Calculated properties

Al$_{2}$TeS$_{4}$ (I4/m)
functional: DFT-r2SCAN
remark: without LO-TO splitting
highest-frequency Γ mode without LO–TO splitting: 509 cm^-1

GaAl$_{2}$N$_{3}$ (I4/mmm)
functional: DFT-PBEsol
remark: without LO-TO splitting
highest-frequency Γ mode without LO–TO splitting: 709 cm^-1

FeInCrF$_{6}$ (C2)
functional: r2SCAN+U
remark: has imaginary modes; without LO-TO splitting
highest-frequency Γ mode without LO–TO splitting: 512 cm^-1

ZrNi$_{5}$Al$_{4}$ (P4/mmm)
functional: DFT-PBEsol
remark: without LO-TO splitting
highest-frequency Γ mode without LO–TO splitting: 374 cm^-1

hafnium tungstate (P$\bar{3}$m1), +1.6% (0001) biaxial strain, out-of-plane dimension fixed
functional: rVV10
remark: doubtful: it relaxed to a cell whose proportions differ from the given one's by over 8%; without LO-TO splitting
highest-frequency Γ mode without LO–TO splitting: 989 cm^-1

gold(III) bromide (R$\bar{3}$m)
functional: DFT-HSE06
remark: without LO-TO splitting
highest-frequency Γ mode without LO–TO splitting: 182 cm^-1

AgCu5 (R32)
functional: DFT-PBEsol
remark: without LO-TO splitting
highest-frequency Γ mode without LO–TO splitting: 246 cm^-1

Y$_{2}$Ru$_{2}$GeSi (P4mm), at 4 gigapascals
functional: DFT-PBEsol
remark: without LO-TO splitting
highest-frequency Γ mode without LO–TO splitting: 363 cm^-1